Calculated properties

## BAsO3 (R3c, rhombohedral)
G0W0@r2SCAN (with r2SCAN's spin-orbit coupling added) results
computed direct bandgap E_g,dir (G0W0 with SOC): 6.84 eV
computed energy of the minimum direct gap above E_g in G₀W₀ with SO coupling: 0.00 eV

## GaSbTe (Pnma, orthorhombic)
G0W0@r2SCAN (with r2SCAN's spin-orbit coupling added) results
computed direct bandgap E_g,dir (G0W0 with SOC): 1.15 eV
computed energy of the minimum direct gap above E_g in G₀W₀ with SO coupling: 0.03 eV

## zinc-blende aluminium arsenide
G0W0@r2SCAN (with r2SCAN's spin-orbit coupling added) results
computed direct bandgap E_g,dir (G0W0 with SOC): 3.16 eV
computed energy of the minimum direct gap above E_g in G₀W₀ with SO coupling: 0.81 eV

## AgZnInTe3 (Cm, monoclinic)
G0W0@r2SCAN (with r2SCAN's spin-orbit coupling added) results
computed direct bandgap E_g,dir (G0W0 with SOC): 0.92 eV
computed energy of the minimum direct gap above E_g in G₀W₀ with SO coupling: 0.00 eV

## GeNb9O9Cl20F (Cm)
G0W0@r2SCAN (with r2SCAN's spin-orbit coupling added) results
computed direct bandgap E_g,dir (G0W0 with SOC): 2.28 eV
computed energy of the minimum direct gap above E_g in G₀W₀ with SO coupling: 0.04 eV

## MgSiBP3 (Cc, monoclinic)
G0W0@r2SCAN results
computed direct bandgap E_g,dir (G0W0 with SOC): 2.60 eV
computed energy of the minimum direct gap above E_g in G₀W₀ with SO coupling: 0.28 eV

## Cs9PTe3 (Pm-3m)
G0W0@r2SCAN (with r2SCAN's spin-orbit coupling added) results
computed direct bandgap E_g,dir (G0W0 with SOC): 1.56 eV
computed energy of the minimum direct gap above E_g in G₀W₀ with SO coupling: 0.00 eV

## Na2InAlTe4 (I-4, tetragonal)
G0W0@r2SCAN (with r2SCAN's spin-orbit coupling added) results
computed direct bandgap E_g,dir (G0W0 with SOC): 2.90 eV
computed energy of the minimum direct gap above E_g in G₀W₀ with SO coupling: 0.00 eV

## Rb2(SeH)I (P21/m)
G0W0@r2SCAN (with r2SCAN's spin-orbit coupling added) results
computed direct bandgap E_g,dir (G0W0 with SOC): 5.49 eV
computed energy of the minimum direct gap above E_g in G₀W₀ with SO coupling: 0.00 eV